crystal  space group  theory  result
Na₂PrIO₆  No. 14  Boltzmann equation in the hybrid HSE06  coherence fraction κC/κL at 300 K (HSE06, BTE) 38.83 %; κL,max/κL,min (HSE06, 300 K) 1.1; smallest eigenvalue of the HSE06 κl tensor at 300 K 1.12 W/m-K; mean fractional phonon linewidth ⟨Γ/ω⟩ at T = 300 K from HSE06 5.7 %; average lattice thermal conductivity at 300 K from the Boltzmann transport equation (HSE06) 1.17 W/m-K
Cu2ZnSnTe2Se2  C2  Boltzmann equation in the hybrid HSE06  coherence fraction κC/κL at 300 K (HSE06, BTE) 1.90 %; κL,max/κL,min (HSE06, 300 K) 1.14; smallest eigenvalue of the HSE06 κl tensor at 300 K 4.91 W/m-K; mean fractional phonon linewidth ⟨Γ/ω⟩ at T = 300 K from HSE06 2.1 %; average lattice thermal conductivity at 300 K from the Boltzmann transport equation (HSE06) 5.35 W/m-K
vanadium oxydifluoride  No. 9  Boltzmann equation in the hybrid HSE06  coherence fraction κC/κL at 300 K (HSE06, BTE) 6.08 %; mean fractional phonon linewidth ⟨Γ/ω⟩ at T = 300 K from HSE06 2.4 %
FeTi2O5  Cmcm  Boltzmann equation in the hybrid HSE06  coherence fraction κC/κL at 300 K (HSE06, BTE) 9.70 %; mean fractional phonon linewidth ⟨Γ/ω⟩ at T = 300 K from HSE06 3.5 %